Formula & Symmetry & System & Theory & Result \\
\hline
Cu1 K1 Sc1 Se3 & #11 & - & r2SCAN+rVV10 & E_above_hull 30 meV/atom; cohesion energy 4.19 eV/atom; electronic density of states at the Fermi level N(E_F) 0.45 per eV per atom; band value of the electronic specific heat coefficient 6.30 mJ/(mol K²); crystal density 4.31 g cm⁻³ \\
Au2 Ni1 Pd4 & #65 & - & r²SCAN & E_above_hull 45 meV/atom; cohesion energy 4.01 eV/atom; electronic density of states at the Fermi level N(E_F) 0.60 per eV per atom; band value of the electronic specific heat coefficient 9.94 mJ/(mol K²); crystal density 13.62 g cm⁻³; ΔE_f with SOC -0.029 eV/atom \\
Hf3 In1 N4 & #221 & - & GGA-PBEsol & isotropically averaged linear thermal expansion coefficient (TEC) at room temperature 7.363 ×10⁻⁶ K⁻¹; thermodynamic Grüneisen parameter γ_th at room temperature 1.837; constant-pressure heat capacity (Cp) at room temperature 166.72 J/(mol K); S at 298.15 K 191.52 J/(mol K) \\
Nb3TeS5 & P31m & on the lattice of Zr3TeS5 & PBEsol+DMFT & electronic specific-heat coefficient γ 27.819 mJ/(mol K²) \\